Calculated properties

luzonite-type Ga$_{0.75}$Al$_{0.25}$As, p-type carriers / PBEsol on HSE06 bands + SOC / total density-of-states effective mass at 300 K: 0.67 m_0 / effective density of states (300 K): 1.4 ×10¹⁹ per cm³ / modeled Seebeck coefficient at a carrier concentration of 1 × 10¹⁸ cm⁻³ and 300 K: 390 μV/K / modelled peak thermoelectric power factor at 300 K: 21 μW/(cm K²) / clamped-ion dielectric permittivity ε(∞): 10.4 / total dielectric constant (electronic + ionic): 12.4
B1 YN, p-type carriers / PBEsol on HSE06 bands + SOC / total density-of-states effective mass at 300 K: 0.89 m_0 / effective density of states (300 K): 2.1 ×10¹⁹ per cm³ / modeled Seebeck coefficient at a carrier concentration of 1 × 10¹⁸ cm⁻³ and 300 K: 440 μV/K / modelled peak thermoelectric power factor at 300 K: 19 μW/(cm K²) / clamped-ion dielectric permittivity ε(∞): 9.50 / total dielectric constant (electronic + ionic): 85.8